Computed values

r2SCAN+rVV10 run on CaInN (P63mc) finished: volume of the unit cell = 110.6 Å³, number of atoms in the cell = 6
AM05 run on AuPbBi (F-43m) finished: unit cell volume (12 atoms) = 334.0 Å³, volume per atom = 27.83 Å³
PBEsol run on SrMnRuP2 (I-4m2) (remark: not the ground state) finished: conventional cell volume = 170.5 Å³, number of atoms in the cell = 10, volume per atom = 17.05 Å³
PET-OMat-S (machine-learned potential) run on fcc palladium finished: unit-cell volume = 61.31 Å³, number of atoms in the cell = 4
r2SCAN run on Y2Be2SiO7 (P-421m) finished: unit cell volume (24 atoms) = 252.2 Å³
r2SCAN+D3(BJ)-ATM run on C7H13Cl2N (P212121) finished: unit-cell volume = 855.9 Å³, number of formula units Z = 4
PBEsol run on K3Ta2NbO9 (Cmmm) finished: volume of the conventional unit cell = 379.9 Å³, number of formula units Z = 2
r2SCAN+U+rVV10 run on HgMnWBr7 (C2) finished: unit cell volume = 1209 Å³, number of formula units Z = 4
HSE06 run on IrNiSi4 (P4/mmm) finished: unit cell volume (6 atoms) = 84.26 Å³
PBEsol run on SnCd2Hg2Se5 (I-4m2) finished: unit cell volume = 601.7 Å³, number of atoms in the cell = 20
r2SCAN run on LaAgSeSO8 (P3m1) finished: volume of the conventional unit cell = 189.2 Å³, number of atoms in the cell = 12
r2SCAN run on Hf4GaAlN2 (P-6m2) finished: conventional cell volume = 124.0 Å³, number of atoms in the cell = 8, volume per atom = 15.50 Å³
PBE+U run on CaCo2B2O6 (I4cm) finished: unit cell volume (44 atoms) = 489.7 Å³, volume per atom = 11.13 Å³
PET-OMAD-S+D3(BJ) (machine-learned potential) run on Na4BaAs2 (R-3m) finished: cell volume (hexagonal axes) = 521.7 Å³, number of formula units Z = 3
r2SCAN run on Co2SeS3 (P2_12_12_1) finished: unit cell volume (24 atoms) = 359.8 Å³
r2SCAN run on SrCaSb (I4/mmm) finished: cell volume = 415.1 Å³, number of formula units Z = 4